First-principles data

r2SCAN shifted to the HSE06 gap gives Hf2Mg3N6Ti [C2/m, No. 12] a computed E_onset − Eg of 0.96 eV, a direct-transition absorption onset at α = 10 × 10⁴ cm⁻¹ of 3.17 eV, a direct contribution to the absorption coefficient at 589 nm of 0.32 per μm and an ideal solar cell efficiency η (thickness L = 0.5 μm, direct absorption) of 10.1 %.
r2SCAN with HSE06 band edges predicts that Al on Ge's site in Er2Ge2O7 [P41212] (remark: further charges may be stable) has a ZPL of the conduction-band-to-defect transition (initial charge state 0) of 4.34 eV, a relaxation energy for electron capture in charge state 0 of 1.32 eV, an average phonon energy ⟨ħω⟩ for electron trapping at a defect of charge 0 of 56 meV, a lower bound on the Huang–Rhys factor S for electron capture in charge state 0 of 23.8, a classical CC-diagram barrier to nonradiative electron trapping by a defect of charge 0 of 1.73 eV and a vertical emission energy for radiative electron capture by the 0 state of 3.02 eV.
r2SCAN+U+rVV10 predicts that Br6HfMn [P-31c, No. 163] has a conduction-band density-of-states effective mass of 9.0 m_0, a Nc at room temperature of 6.8e+20 cm⁻³, an E(next same-spin CB) − E(lowest CB) of 0.01 eV, an effective mass of a hole (m*h) of 8.5 m_0, a hole DOS effective mass of 16 m_0 and a valence band effective density of states Nv at room temperature of 1.6e+21 cm⁻³.
r²SCAN predicts that CuEuGdO4 [I4mm, No. 107] has an energy above the convex hull of 1 meV atom⁻¹, a cohesive energy of the solid of 5.74 eV per atom and a density of 8.08 g/cm³.